Calculations on CdSbAt in P21/m with r2SCAN shifted to the HSE06 gap + SOC yield a refractive index at 589 nm (at 30° from c) of 3.28, a refractive index at 589 nm (along b) of 3.28 and a refractive index at 589 nm (at 14° from a) of 3.44.
Calculations on Rb2KAg3Bi2 in R-3m with r2SCAN shifted to the HSE06 gap + SOC yield a refractive index at 589 nm (across c) of 4.20 and a refractive index at 589 nm (along c) of 4.90.
Calculations on FrLiSe in P4/nmm with r2SCAN+rVV10 shifted to the HSE06 gap yield a refractive index at 589 nm (across c) of 2.26 and a refractive index at 589 nm (along c) of 2.24.
With r2SCAN shifted to the HSE06 gap, we obtain for Sn4OF6 in P212121 a refractive index at 589 nm (along a) of 1.93, a refractive index at 589 nm (along b) of 1.90 and a refractive index at 589 nm (along c) of 1.92.
Calculations on CuIn5Se4S4 in P-42m with r2SCAN+rVV10 shifted to the HSE06 gap yield a refractive index at 589 nm (across c) of 2.75 and a refractive index at 589 nm (along c) of 2.85.
Calculations on K2CuNbS4 in Fddd with r2SCAN+rVV10 shifted to the HSE06 gap yield a refractive index at 589 nm (along a) of 2.58, a refractive index at 589 nm (along b) of 2.39 and a refractive index at 589 nm (along c) of 2.32.
Calculations on MgFe2SnO6 in R3 with r2SCAN+U shifted to the HSE06 gap yield a refractive index at 589 nm (across c) of 2.19 and a refractive index at 589 nm (along c) of 2.13.
With r2SCAN+rVV10 shifted to the HSE06 gap, we obtain for SnGe2Se2S in Cmc21 a refractive index at 589 nm (along a) of 3.13, a refractive index at 589 nm (along b) of 3.16 and a refractive index at 589 nm (along c) of 3.84.
With r2SCAN+rVV10 shifted to the HSE06 gap, we obtain for Na2HfCl6 in R-3 a refractive index at 589 nm (across c) of 1.78 and a refractive index at 589 nm (along c) of 1.76.
Calculations on C7H7BrN2O in P-1 with r2SCAN+rVV10 shifted to the HSE06 gap yield a refractive index at 589 nm (at 30° from a) of 1.62, a refractive index at 589 nm (at 54° from b) of 1.94 and a refractive index at 589 nm (at 25° from c) of 2.04.
With r2SCAN+rVV10 shifted to the HSE06 gap, we obtain for Li2SnCl6 in P-31m a refractive index at 589 nm (across c) of 1.84 and a refractive index at 589 nm (along c) of 1.80.
With r2SCAN shifted to the HSE06 gap + SOC, we obtain for Bi3SBr7 in P3m1 a refractive index at 589 nm (across c) of 2.94 and a refractive index at 589 nm (along c) of 2.72.